Simulation summary

With r2SCAN, we obtain for Br2F8Ra (space group I-4) a mean atoms-in-molecules (AIM) basin volume for Ra of 27.4 Å³, a mean atoms-in-molecules (AIM) basin volume for Br of 19.0 Å³ and a mean atoms-in-molecules (AIM) basin volume for F of 15.6 Å³.

Calculations on FrCeTe2 (space group R-3m) with r2SCAN+rVV10 yield a mean atoms-in-molecules (AIM) basin volume for Fr of 45.7 Å³, a mean atoms-in-molecules (AIM) basin volume for Ce of 23.3 Å³ and a mean atoms-in-molecules (AIM) basin volume for Te of 51.5 Å³.

With r2SCAN, we obtain for the Sc-Ti-Al compound ScTiAl6 (space group P4/mmm) a mean atoms-in-molecules (AIM) basin volume for Sc of 11.4 Å³, a mean atoms-in-molecules (AIM) basin volume for Ti of 12.3 Å³ and a mean atoms-in-molecules (AIM) basin volume for Al of 17.7 Å³.

Calculations on the Sc-Cu-Ag-Ga compound ScCu2AgGa2 (space group P-3m1) with r2SCAN yield a mean atoms-in-molecules (AIM) basin volume for Sc of 11.1 Å³, a mean atoms-in-molecules (AIM) basin volume for Cu of 15.3 Å³, a mean atoms-in-molecules (AIM) basin volume for Ag of 17.9 Å³ and a mean atoms-in-molecules (AIM) basin volume for Ga of 16.8 Å³.

Calculations on Ag2SnBi (space group Pbcm) with r2SCAN+rVV10 yield a mean atoms-in-molecules (AIM) basin volume for Ag of 20.5 Å³, a mean atoms-in-molecules (AIM) basin volume for Sn of 25.2 Å³ and a mean atoms-in-molecules (AIM) basin volume for Bi of 29.6 Å³.

Calculations on the cesium lead magnesium fluoride Cs4PbMg3F12 (space group R-3m) with r2SCAN yield a mean atoms-in-molecules (AIM) basin volume for Cs of 33.5 Å³, a mean atoms-in-molecules (AIM) basin volume for Pb of 20.6 Å³, a mean atoms-in-molecules (AIM) basin volume for Mg of 4.5 Å³ and a mean atoms-in-molecules (AIM) basin volume for F of 15.7 Å³.

With r2SCAN, we obtain for the calcium gold silicide Ca3Au7Si2 (space group P2/m) a mean atoms-in-molecules (AIM) basin volume for Ca of 13.8 Å³, a mean atoms-in-molecules (AIM) basin volume for Au of 26.6 Å³ and a mean atoms-in-molecules (AIM) basin volume for Si of 13.1 Å³.

With r2SCAN, we obtain for C2CdO6Rb2 (space group R-3m) a mean atoms-in-molecules (AIM) basin volume for Rb of 22.9 Å³, a mean atoms-in-molecules (AIM) basin volume for Cd of 14.3 Å³, a mean atoms-in-molecules (AIM) basin volume for C of 3.4 Å³ and a mean atoms-in-molecules (AIM) basin volume for O of 15.0 Å³.